Computed values

PrGdCu$_2$O$_2$S$_2$ (P4mm, no. 99) | r2SCAN | n-type DOS effective mass: 0.41 m0 | effective density of states in the conduction band at 300 K: 6.5e+18 per cm³ | separation between the lowest conduction band and the next one of the same spin: 0.32 eV | m$_h$: 1.3 m0 | density of states effective mass of holes: 2.8 m0 | effective density of states at the valence band edge at 300 K: 1.2e+20 per cm³
Rb3CeY2S6 (C2/m) | r2SCAN+rVV10 | n-type DOS effective mass: 1.0 m0 | effective density of states in the conduction band at 300 K: 2.6e+19 per cm³ | separation between the lowest conduction band and the next one of the same spin: 0.16 eV | energy of the opposite-spin conduction band minimum above the CBM: 0.06 eV | density of states effective mass of holes: 20 m0 | effective density of states at the valence band edge at 300 K: 2.3e+21 per cm³